Computed values

crystal, symmetry, system, theory, remark, result
Cu2HgSnSe3S, Cm, "(001) surface, ending in half a plane of Cu over SeS and, on the other side, ending in half a plane of Cu over 2 Se", DFT-r2SCAN, -, surface energy averaged over both terminations 0.29 J m⁻²; average isotropic surface stress (positive = tensile) 0.0 N/m
Ag3VO4, Pmn21, -, DFT-r2SCAN, -, ΔE_f -1.24 eV/atom
MoTeS on WS2, -, -, r2SCAN+rVV10 with HSE06 band edges, -, E_c(MoTeS) - E_c(WS₂) -0.924 eV
platinum diselenide (PtSe₂), No. 166, calculated at 600 K, r2SCAN+rVV10, -, frequency at which the normalised accumulated lattice thermal conductivity for 100 nm crystallites reaches 50% 75 cm-1; frequency at which the normalised accumulated lattice thermal conductivity for 100 nm crystallites reaches 90% 130 cm-1
VAsO₂Br, No. 11, -, r2SCAN+U, -, abs(C_Q) for As 178 MHz; highest zero-field quadrupole resonance frequency of the As nuclei 92.5 MHz; zz component of the Br electric-field-gradient tensor in its principal axis system -8.56 ×10²¹ V/m²; electric field gradient asymmetry η at the bromine nucleus 0.87; abs(C_Q) for Br 63.9 MHz; highest zero-field quadrupole resonance frequency of the Br nuclei 35.8 MHz
UOBr₄, No. 87, -, r2SCAN+rVV10 shifted to the HSE06 gap, -, calculated absorption threshold measured from the band-gap energy 0.30 eV; threshold energy for direct absorption of 10 per micrometer 2.86 eV; direct-transition absorption coefficient α(589 nm) 0.00 per μm; ideal solar conversion efficiency of a 0.5 micron thick PV cell without phonon-assisted absorption 9.7 %
Sc6CN2, P-31m, -, DFT-PBEsol, -, magnetic moment per atom 0.00 μB per atom
Ru₄Cu₃Ag₂, No. 44, at a pressure of 8 GPa, DFT-PBEsol, -, average DOS within approximately ±0.2 eV of the Fermi level 0.887 states/eV per atom
Cs2FeBrF6, I4/mmm, -, TASK, -, largest on-site spin moment 4.294 Bohr magnetons
CaAu₂Sn₃, No. 12, -, DFT-r2SCAN, -, ΔE_f -0.39 eV/atom
BaGa₂Sn, No. 62, -, DFT-r2SCAN, -, occupation n_5p per Ba atom 5.9; Ba 5p-band center vs. E_F (occupied states) -13.92 eV; occupation n_4s per Ga atom 1.2; Ga 4s-band center vs. E_F (occupied states) -6.34 eV; occupation n_4p per Ga atom 2.4; Ga 4p-band center vs. E_F (occupied states) -3.01 eV
LiBaAs, P-6m2, holes, r2SCAN with spin–orbit coupling, "The undoped crystal's own electrons and holes change the coefficient by 10 μV/K or more up to 10¹⁸ per cm³ at 900 K, and the second set's often at heavier doping and lower temperature too. Those values hang on the gap, and on giving electrons and holes the same relaxation time. r2SCAN usually makes a gap too narrow. HSE06 gives these bands a gap of 1.20 eV", thermopower S with 1e+18 carriers/cm³ at 900 K 590 μV K⁻¹; thermopower S with 1e+19 carriers/cm³ at 900 K 437 μV K⁻¹; thermopower S with 1e+20 carriers/cm³ at 900 K 253 μV K⁻¹; thermopower S with 1e+21 carriers/cm³ at 900 K 122 μV K⁻¹